First-principles data

hybrid DFT (HSE06) predicts that ZrTeSe in P3m1, #156 has a conventional cell volume of 91.95 Å³ and a number of atoms in the cell of 3.
MACE-MPA-0 (machine-learned potential) gives Fe2RuPd in P4/mmm (remark: not the ground state) a conventional cell volume of 54.00 Å³, a number of atoms in the cell of 4 and a volume per atom of 13.50 Å³.
DFT (r2SCAN) predicts that La2CdGeO6 in R-3, #148 has a conventional cell volume (hexagonal axes, 30 atoms) of 390.6 Å³.
DFT (r2SCAN) predicts that ScSbS2 in C2/c has a conventional cell volume (16 atoms) of 381.2 Å³ and a volume per atom of 23.83 Å³.
PET-OMat-S (machine-learned potential) gives Cs4Au2BiSb in Amm2, #38 a conventional cell volume (Z = 2) of 724.1 Å³.
r2SCAN+rVV10 predicts that ScMg3TiSb4 in Cmc2_1, #36 has a conventional cell volume (Z = 4) of 855.7 Å³ and a volume per atom of 23.77 Å³.
DFT (r2SCAN) predicts that Ti4C3N in R-3m, #166 has a conventional cell volume (hexagonal axes, Z = 3) of 239.0 Å³.
r2SCAN+rVV10 gives Li3AmTe3 in R-3, #148 a conventional cell volume (hexagonal axes) of 1189 Å³ and a number of atoms in the cell of 42.
DFT (r2SCAN) predicts that Sr2SnPbO6 in P4/mmm, #123 has a conventional cell volume (10 atoms) of 142.5 Å³.
DFT-PBEsol gives Mn3Sn in Fm-3m, #225 (remark: not the ground state) a conventional cell volume of 218.6 Å³, a number of atoms in the cell of 16 and a volume per atom of 13.66 Å³.
DFT-PBEsol gives CaZnS2 in Pmmn a conventional cell volume (8 atoms) of 152.4 Å³.
DFT (r2SCAN) predicts that Sc6C in P-31m, #162 has a conventional cell volume of 156.5 Å³, a number of atoms in the cell of 7 and a volume per atom of 22.36 Å³.
r2SCAN+rVV10 gives NpS2Cl2 in C2/m, #12 a conventional cell volume (20 atoms) of 527.4 Å³ and a volume per atom of 26.37 Å³.
PET-OMat-S (machine-learned potential) predicts that ZnCd2S3 in Cmc2_1, #36 has a conventional cell volume of 576.0 Å³, a number of formula units Z of 4 and a volume per atom of 24.00 Å³.
DFT-PBEsol predicts that Nb2W in Fmmm, #69 has a conventional cell volume of 201.0 Å³ and a number of formula units Z of 4.
SG4 gives Nb8Ni3Ru in C2/m a conventional cell volume of 369.6 Å³ and a number of formula units Z of 2.
DFT (r2SCAN) predicts that Ra3Cr2H12 in P-3m1, #164 has a conventional cell volume of 255.0 Å³, a number of formula units Z of 1 and a volume per atom of 15.00 Å³.
hybrid DFT (HSE06) predicts that BaO in P42/mnm has a conventional cell volume (8 atoms) of 216.6 Å³.
DFT (r2SCAN) gives Zr2HfN3 in Immm, #71 a conventional cell volume (Z = 2) of 142.9 Å³ and a volume per atom of 11.90 Å³.
DFT (r2SCAN) gives Sn4Ge10SiC in P1, #1 a conventional cell volume of 380.2 Å³ and a number of formula units Z of 1.
DFT (r2SCAN) gives Pd2AgSn in P-6m2, #187 a conventional cell volume of 77.95 Å³, a number of formula units Z of 1 and a volume per atom of 19.49 Å³.
r2SCAN+rVV10 predicts that Y2Sn3Te6 in C2/m, #12 has a conventional cell volume (Z = 2) of 742.3 Å³.
hybrid DFT (HSE06) gives Fe3CuNi2Ge2 in Fmmm, #69 (remark: doubtful) a conventional cell volume (32 atoms) of 396.4 Å³.
DFT-PBEsol gives IrBiSe in P21/c a conventional cell volume (Z = 4) of 261.0 Å³ and a volume per atom of 21.75 Å³.